Formula; Space group; Case; Theory; Remark; Result
Nb4W5; #139; +2.4% uniaxial strain along [110]; vdW-DF2; -; calculated Eg 0.0 eV
Au6Ge2Bi; #12; -; r2SCAN meta-GGA; -; "ħω_p 6.15 eV; vF,rms 8.93 ×10⁵ m/s; ρλ 12.4 ×10⁻¹⁶ Ω m²; smallest principal plasma frequency 5.70 eV; maximum plasma frequency 6.48 eV; product of resistivity and electron mean free path along the most favourable axis 11.1 ×10⁻¹⁶ Ω m²"
TiIrPdCu; #216; -; r2SCAN meta-GGA; -; "Ti 3d partial density of states at the Fermi level per eV per Ti atom 0.40; Ir 5d partial density of states at the Fermi level per eV per Ir atom 0.14; Pd 4d partial density of states at the Fermi level per eV per Pd atom 0.16; Cu 3d partial density of states at the Fermi level per eV per Cu atom 0.062"
C18H20MnN4O8; #2; -; HSE06 hybrid DFT; -; calculated Eg 2.1 eV
MnRh5; #123; -; r2SCAN meta-GGA; -; net spin moment 0.0 μ_B/atom
ScMnRh2; #123; -; SevenNet-0 (machine-learned potential); -; volume per atom 16 Å^3/atom
NiAs-type TiS; -; -0.8% biaxial strain in the (10-10) plane; DFT (PBEsol); -; "Fermi-surface average of vF 2.815 10⁵ m/s; E_strained − E_unstrained 1.615 meV atom⁻¹; mean biaxial stress (tension positive) -2.333 GPa"
Sb2AsS2; #12; carriers: electrons; HSE06 with spin-orbit coupling where it matters, over all directions; -; effective mass of electrons 0.23 m_e
Bi2InO4Cl; #123; -; r2SCAN meta-GGA; -; "me* (∥ ab) 0.24 m_e; electron effective mass me* along the c direction 0.44 m_e"
CuPO4; #9; -; r2SCAN+rVV10; -; "average Bader charge of Cu 1.42 e; average Bader charge of P 3.85 e; average Bader charge of O -1.32 e"
RhCo2Pt2Al5; #123; -; LAK; doubtful: it includes the strain energy of another functional's geometry; ΔHf -0.8 eV per atom
YAuO; P4/nmm; -; HSE06 hybrid DFT; -; calculated Eg^SOC 0.00 eV
CeErTe3; #63; -; r2SCAN+rVV10; -; effective mass of electrons 0.56 m_e
TmWC2; #62; -; r2SCAN meta-GGA; -; "W–C nearest-neighbor distance 2.00 Å; Tm–C nearest-neighbor distance 2.42 Å"
FeGeO3; #51; -; r2SCAN+U; -; net spin moment 0.0 μ_B/atom
Bi3GaS6; #36; substitutional magnesium on the gallium site (MgGa); DD-RSH-CAM; -; "(+/−) thermodynamic transition level above the valence band edge 1.02 eV; (+/−) thermodynamic transition level below the conduction band edge 1.10 eV"
hexagonal PuH3; #194; -; r2SCAN meta-GGA; -; valence-band separation Ev1 − Ev2 within the VBM spin channel 0.46 eV
RuIrCuAl; #99; substitutional palladium on the copper site (PdCu), 1 in 8; DFT (PBEsol); -; ΔE_sub -0.7 eV
Ba3Cu2Al9; #71; -; r2SCAN meta-GGA; -; B0 49 GPa
La4O4Se2S; #38; -; r2SCAN + spin-orbit coupling; -; "spin-splitting energy ΔE (VB) 13 meV; linear-in-k valence-band spin-splitting parameter 0.24 eV Å; spin splitting of the conduction band 0.00 meV"
RbF2; #139; +1% uniaxial strain along [100]; HSE06 hybrid DFT; without LO-TO splitting; highest phonon wavenumber at q = 0 (without LO–TO splitting) 430 cm^-1
ReTe2(001) surface; #205; 13.1 Å film; DFT (PBEsol); -; calculated Eg 0.0 eV
PtCdAgZn; #99; on the lattice of PtAuAgZn; r2SCAN meta-GGA; -; calculated Eg 0.0 eV
Rb2PuS3; #12; -; r2SCAN+rVV10; -; "electron effective mass along a 5.3 m_e; electron effective mass me* along the b direction 20 m_e"
MgFeSn2O6; #1; at 300 K; r2SCAN+U; -; "cubic anharmonic force as a percentage of the harmonic force at classical thermal displacements 15; percent 4-phonon contribution to τ⁻¹ of heat-carrying phonons 4; percentage contribution of tunneling to thermal conductivity 3"
Y2O2(SO4); #15; -; r2SCAN meta-GGA; -; net spin moment 0.0 μ_B/atom
YScN2; #166; neutral missing yttrium atom (VY), 28-atom cell, from the pure elements; WC; doubtful: it includes the strain energy of another functional's geometry; formation energy E_f 8.7 eV
K2LiAlP2; #72; -; r2SCAN meta-GGA; -; effective mass of electrons 0.59 m_e
InVSe2(11-20) surface; #187; 9.8 Å film; DFT (PBEsol); -; WF 4.5 eV
MnPdGe; #189; -; r2SCAN meta-GGA; -; "Vzz(Mn) -0.63 ×10²¹ V/m²; EFG asymmetry (Mn) 0.49; Mn NQCC (absolute value) 5.06 MHz; highest nuclear quadrupole resonance frequency of manganese 1.46 MHz"
Rb2NpBr4F2; #12; -; r2SCAN+U; -; magnetic moment at the Np site 2.53 μ_B
Pd6BiSb; #51; -; r2SCAN meta-GGA; -; volume per atom 17 Å^3/atom